Calculations on BaLaCuCmO5 [Cmmm] with r²SCAN yield a volume of the conventional unit cell of 532.1 Å³, a number of atoms in the cell of 36 and a volume per atom of 14.78 Å³. Calculations on Hg2TeF5 [Cm] with r²SCAN+rVV10 yield a volume of the conventional unit cell (96 atoms) of 1812 Å³. With PET-MAD-S 1.6 (machine-learned potential), we obtain for lithium orthothiophosphate (Li3PS4) [I-42m] a volume of the conventional unit cell of 311.8 Å³, a number of formula units Z of 2 and a volume per atom of 19.49 Å³. With PET-OMat-S (machine-learned potential), we obtain for LaSc2RuO6 [R3] a volume of the conventional unit cell (hexagonal axes, Z = 3) of 387.2 Å³ and a volume per atom of 12.91 Å³. With HSE, we obtain for CdHfF6 [Fm-3m] a volume of the conventional unit cell (32 atoms) of 608.0 Å³. Calculations on ordered W1.5Mo1.5Al [P-4m2] with DFT-LDA yield a volume of the conventional unit cell (8 atoms) of 119.4 Å³ and a volume per atom of 14.93 Å³. Calculations on BaRhSnGe2 [I4mm] with BEEF-vdW yield a volume of the conventional unit cell (10 atoms) of 239.3 Å³ and a volume per atom of 23.93 Å³. Calculations on Cs2SiP2 [Ibam] with r²SCAN yield a volume of the conventional unit cell (Z = 4) of 668.6 Å³. With SevenNet-l3i5 (machine-learned potential), we obtain for LiRuPb2 [Fm-3m] a volume of the conventional unit cell of 320.2 Å³ and a number of formula units Z of 4. Calculations on ZrMnSi2 [Immm] with r²SCAN yield a volume of the conventional unit cell of 711.4 Å³ and a number of formula units Z of 12. Calculations on Ti2Au2C [R-3m] with vdW-DF-cx yield a volume of the conventional unit cell (hexagonal axes) of 218.1 Å³ and a number of formula units Z of 3. With r²SCAN, we obtain for Ni15CuSi24 [P3m1] a volume of the conventional unit cell (Z = 1) of 515.6 Å³ and a volume per atom of 12.89 Å³. Calculations on MnN [I4/mmm] with optB88-vdW yield a volume of the conventional unit cell of 35.36 Å³ and a number of atoms in the cell of 4. With PET-MAD-S 1.6 (machine-learned potential), we obtain for In4As3P [P-43m] a volume of the conventional unit cell (8 atoms) of 221.8 Å³. Calculations on chromium trifluoride (CrF3) [R-3c] with r²SCAN0 yield a volume of the conventional unit cell (hexagonal axes) of 283.9 Å³ and a number of atoms in the cell of 24. With GGA-PBEsol, we obtain for Fe3Co2 [I4/mmm] a volume of the conventional unit cell of 109.9 Å³, a number of atoms in the cell of 10 and a volume per atom of 10.99 Å³.